DFT results

HfTaSnS6 in Cm, no. 8 by rev-vdW-DF2 → unit-cell volume 390.5 Å³, number of atoms in the cell 18
SrCoSb in P63/mmc by SevenNet-0 (machine-learned potential) → conventional cell volume (6 atoms) 155.6 Å³, volume per atom 25.94 Å³
BiMnPbO5 in C2/m, no. 12 by PBE+U → cell volume V (32 atoms) 497.9 Å³, volume per atom 15.56 Å³
1T-HfS2 by DFT (LDA) → conventional cell volume (3 atoms) 62.19 Å³
Ba2LaCr3O8 in P4/mmm, no. 123 by PBE+U → unit cell volume (14 atoms) 192.1 Å³
KBS2O8 in P1, no. 1 by DFT-r2SCAN → volume of the conventional unit cell 157.8 Å³, number of atoms in the cell 12, volume per atom 13.15 Å³
K2PtBr6 in P4/mnc, no. 128 by DFT (LDA) → unit cell volume (Z = 2) 474.1 Å³
Ra3Mo2O6N2 in R-3m, no. 166 by DFT-r2SCAN → unit cell volume (hexagonal axes, Z = 3) 708.2 Å³
Sr2GeO4 in Pnma, no. 62 by DFT-r2SCAN → cell volume V (Z = 4) 417.2 Å³
Ti5Sn4 in P63/mcm, no. 193 by DFT-PBEsol → volume of the conventional unit cell 333.4 Å³, number of formula units Z 2
Ca5Tl4Sn in P4/mmm, no. 123 by DFT-HSE06 → unit cell volume 293.3 Å³, number of formula units Z 1, volume per atom 29.33 Å³
Ca2TiTaO6 in P4/mmm, no. 123 by PBE+U → unit cell volume 125.9 Å³, number of formula units Z 1, volume per atom 12.59 Å³